First-principles data

compound; space group; functional; result
orthorhombic AuLaO4Ru; Pmc21; DFT-r2SCAN; unit cell volume (70 atoms) 978.6 Å³
trigonal F12MgNaSc3; P3; DFT-r2SCAN; "cell volume V (17 atoms) 180.5 Å³; volume per atom 10.62 Å³"
Sr4CaZn; P4/mmm; AM05; "volume of the unit cell 232.2 Å³; number of atoms in the cell 6"
monoclinic As2B3Ga3Sb4; Cm; PET-OMAD-S (machine-learned potential); "unit cell volume (Z = 2) 501.9 Å³; volume per atom 20.91 Å³"
trigonal AuCu; P-3m1; PET-OMAD-S (machine-learned potential); "cell volume V (Z = 2) 58.09 Å³; volume per atom 14.52 Å³"
trigonal AlIn3N4; P3m1; GFN1-xTB (tight binding); "unit cell volume 129.0 Å³; number of formula units Z 1"
monoclinic Cd2Te3Tl2; C2/m; DFT-r2SCAN; "unit cell volume 505.1 Å³; number of atoms in the cell 14; volume per atom 36.08 Å³"
Cu2Au2Ag; C2/c; DFT-HSE06; "volume of the unit cell 309.9 Å³; number of formula units Z 4"
monoclinic O4PSb; P21/m; BEEF-vdW; "unit cell volume 179.9 Å³; number of formula units Z 2"
tetragonal BaCu3In; I4mm; DFT (LDA); "unit cell volume 198.4 Å³; number of atoms in the cell 10"
cubic CoCr2; Fd-3m; optPBE-vdW; volume of the unit cell (24 atoms) 277.9 Å³
VMoC; P3m1; DFT-PBEsol; "conventional cell volume 34.26 Å³; number of formula units Z 1; volume per atom 11.42 Å³"
tetragonal Al2NiTi; I4/mmm; DFT-PBE; "volume of the unit cell 113.6 Å³; number of formula units Z 2; volume per atom 14.20 Å³"
YScMgRu; P4mm; DFT-r2SCAN; conventional cell volume (Z = 1) 88.60 Å³
hexagonal Mn3Sn; P63/mmc; DFT-PBEsol; "unit cell volume 105.9 Å³; number of formula units Z 2"
Gd2Sn2O7; Fd-3m; DFT-PBE; "unit cell volume 1185 Å³; number of formula units Z 8"